Simulation summary

HfPdGe (space group Pnma) / PET-OMat-S+D3(BJ) (machine-learned potential) / conventional cell volume 198.0 Å³ / number of atoms in the cell 12
SnSb2Se3S (space group Immm) / r²SCAN+rVV10 / conventional cell volume 364.6 Å³ / number of atoms in the cell 14 / volume per atom 26.04 Å³
MgZnS2 (space group Pca21) / r²SCANh / conventional cell volume 674.9 Å³ / number of atoms in the cell 32
Co2GeSi (space group P4/mmm) / PET-OMat-S (machine-learned potential) / conventional cell volume (4 atoms) 46.91 Å³
MgAg6In (space group P4/mmm) / r²SCAN / conventional cell volume 143.2 Å³ / number of atoms in the cell 8
MgZn3SeTe3 (space group P3m1) / PBEsol / conventional cell volume 222.2 Å³ / number of atoms in the cell 8
CrCo3 (space group P63/mmc) / OFR2 / conventional cell volume 82.40 Å³ / number of atoms in the cell 8
TaNb2WC4 (space group R3m) / PBEsol / conventional cell volume (hexagonal axes, Z = 3) 258.9 Å³
Tl2MgS2 (space group P-3m1) / r²SCAN / conventional cell volume 128.5 Å³ / number of atoms in the cell 5
MgBe4Au3 (space group R3) / PBE / conventional cell volume (hexagonal axes, 24 atoms) 318.3 Å³ / volume per atom 13.26 Å³
Ti5Ge (space group Cmmm) / r²SCAN / conventional cell volume 197.3 Å³ / number of atoms in the cell 12
Hg4S3Se (space group I4/mmm) / PBEsol / conventional cell volume (16 atoms) 334.4 Å³
SrPtTeO6 (space group P312) / r²SCAN / conventional cell volume 127.8 Å³ / number of atoms in the cell 9 / volume per atom 14.20 Å³
Ba2TiNbO6 (space group P4/mmm) / SevenNet-0 (machine-learned potential) / conventional cell volume 137.9 Å³ / number of atoms in the cell 10 / volume per atom 13.79 Å³
YAlSi (space group P-6m2) / PET-OMat-S (machine-learned potential) / conventional cell volume (Z = 1) 60.37 Å³ / volume per atom 20.12 Å³
BaNiSi (space group Pnma) / r²SCAN / conventional cell volume (12 atoms) 306.6 Å³
Na3Mg4CdOF11 (space group Pm) / r²SCAN+rVV10 / conventional cell volume (20 atoms) 221.2 Å³
Bi4Au2O9 (space group P-421c) / r²SCAN+rVV10 / conventional cell volume (Z = 2) 451.2 Å³
NaGaTe2 (space group I-42d) / HSE06+D3 / conventional cell volume 495.7 Å³ / number of atoms in the cell 16 / volume per atom 30.98 Å³
SrCrF6 (space group R-3) / PBEsol (remark: doubtful: it relaxed to a cell whose proportions differ from the given one's by over 8%) / conventional cell volume (hexagonal axes, 24 atoms) 413.3 Å³
La2Y2Sc2O9 (space group P3m1) / MACE-MPA-0 (machine-learned potential) / conventional cell volume (15 atoms) 209.0 Å³
D019 La3Al / PBEsol / conventional cell volume 233.1 Å³ / number of atoms in the cell 8
Ag4Br3Cl (space group Pm-3m) / SevenNet-0 (machine-learned potential) / conventional cell volume 195.6 Å³ / number of formula units Z 1
Fe3Co5 (space group Cmmm) / r²SCAN / conventional cell volume 180.8 Å³ / number of atoms in the cell 16